{"formula": "zinc-blende BP", "sg": "F-43m", "case": "neutral P-on-B antisite, 54-atom cell, P-rich", "xc": "GGA-PBE", "remark": "doubtful", "energy of formation [eV]": 2.65}
{"formula": "PtCu3", "sg": "Pmmm", "xc": "WC", "average DOS within approximately ±0.2 eV of the Fermi level [states/eV per atom]": 0.357, "⟨vF⟩ [10⁵ m/s]": 6.672}